DFT results

We ran PBEsol on FePtPdNi (Pmmm) ((100) biaxial strain, ε = -2.4%) and found that its maximum distance from Pd to its first-shell neighbors is 2.632 Å and its (100) out-of-plane strain is 3.045 %.